Task: estimate the r²SCAN result for PdAu6 [R-3m].
Answer: mean Bader basin volume (Pd) 15.5 Å³ and mean Bader basin volume (Au) 17.5 Å³

Task: estimate the PBE0 result for F on O's site in hexagonal La2O3 [P-3m1] (remark: a level of F_O(0) may be missing).
Answer: metastable transition level above valence band (+1/0) 5.42 eV and metastable transition level above valence band (0/-1) 5.43 eV